Computed values

At the r2SCAN+rVV10 with HSE06 band edges level, a Bi-site vacancy ($\mathrm{V_{Bi}}$) in Bi4 Se7 Si1 in P$\bar{3}$m1 (2d (1/3, 2/3, z) with z = 0.15, growth limit where the defect's ΔH$_f$ is lowest) (remark: further charges may be stable; By its imaginary polar vibration the perfect crystal would distort at 0 K, and these numbers are for the undistorted form) shows a formation energy with Fermi level at valence band top (charge 0) of 0.58 eV and a formation energy with Fermi level at valence band top (charge -1) of 1.21 eV.

According to r2SCAN meta-GGA, the yttrium niobium silicide Y$_2$Nb$_3$Si$_4$ in P2$_1$/c has a mean Bader basin volume (Y) of 14.8 Å³, a mean Bader basin volume (Nb) of 16.4 Å³ and a mean Bader basin volume (Si) of 20.9 Å³.

According to r2SCAN+rVV10, amorphous Al$_{0.69}$Si$_{0.31}$O$_x$ (remark: a learned potential made the glass; this method failed its lab check; its conductivities tend to be low) has a Allen-Feldman thermal conductivity at 300 K of 1.22 W/(m K) and a thermal diffusivity at 300 K of 0.546 mm²/s.

At the r2SCAN meta-GGA level, Y$_5$Mg$_4$Cu intermetallic in P4/mmm shows a magnetic moment of 0.08 μB/atom.

According to r2SCAN meta-GGA, fluorite-type NiSi$_2$ ((001) plane strained biaxially by +2%, remaining dimensions unchanged) has a resistivity times mean free path, ρλ (in the basal plane) of 13.34 10⁻¹⁶ Ω m², a resistivity times mean free path, ρλ (along c) of 14.02 10⁻¹⁶ Ω m², an energy relative to the unstrained cell of 10.82 meV/atom and a mean in-plane stress, positive in tension of 6.327 GPa.

At the r2SCAN meta-GGA level, SiC in P42/mnm shows an energy above hull of 84 meV/atom, a cohesive energy of 6.36 eV/atom and a density of 3.09 g/cm³. Experimentally, SiC (phase not stated) has a cohesive energy of 6.374 eV per atom and a density of 3.2 g/cm³ (fibre).

According to r2SCAN+rVV10, the cesium samarium cadmium selenide CsSmCdSe$_3$ in Cmcm has a hole mass (along a) of 0.37 m_e, a hole mass (along c) of 2.2 m_e and a hole mass (along b) of 2.8 m_e.

At the PET-OMat-S (machine-learned potential) level, a neutral S vacancy in In3GaTe3S in Cm (32-atom cell, from the pure elements) shows a formation energy of 1.70 eV.

At the r2SCAN+rVV10 level, the cesium praseodymium mercury selenide CsPrHgSe$_3$ in Cmcm (at 300 kelvin) shows a lattice thermal conductivity within one 100 nm grain (a) of 1.0 W/(m K), a lattice thermal conductivity within one 100 nm grain (b) of 0.32 W/(m K) and a lattice thermal conductivity within one 100 nm grain (c) of 0.76 W/(m K).

At the r2SCAN meta-GGA level, the gadolinium ruthenium phosphide GdRu$_2$P$_2$ in I4/mmm shows a largest spin moment within a sphere of 7.07 μB.

At the anisotropic Eliashberg theory in r2SCAN level, the yttrium zirconium nitride YZr$_3$N$_4$ in R$\bar{3}$m (spin-orbit: if heavy) shows a superconducting temperature by anisotropic Eliashberg theory in r2SCAN, with any correction for spin-orbit coupling of 9.3 K.

At the TM level, the ruthenium palladium silicide RuPdSi$_2$ in Pmc2$_1$ shows a density of states within about 0.2 eV of the Fermi level of 0.186 states/eV per atom.